Q: What does r2SCAN meta-GGA give for the (100) facet of orthorhombic NdPtGa (Pnma, No. 62) (terminated by Nd over Ga)?
A: The scalar surface stress ½ Tr f (positive if tensile) is 1.1 N/m.

Task: estimate the r2SCAN meta-GGA result for the (010) surface of brownmillerite Sr2In2O5 (Ima2) (ending in half a plane of O over O).
Answer: scalar surface stress ½ Tr f (positive if tensile) 0.1 N/m

Task: estimate the r2SCAN+rVV10 result for the (10-14) surface of SrHfSb2 (R-3m) (ending in Sb over SrHf).
Answer: scalar surface stress ½ Tr f (positive if tensile) 0.9 N/m

Q: What does r2SCAN meta-GGA give for the (001) facet of Cr4AlB6 MAB phase (terminated by half a plane of Cr over AlB6)?
A: The scalar surface stress ½ Tr f (positive if tensile) is 0.8 N/m.